Task: estimate the r²SCAN result for tetragonal Bi₁₆O₂₅ [I-42m, #121].
Answer: cell volume V 1365 Å³, number of formula units Z 2 and volume per atom 16.65 Å³

Task: estimate the LDA result for tetragonal KNaCdTe₂ [I-4m2, #119].
Answer: cell volume V (Z = 2) 302.5 Å³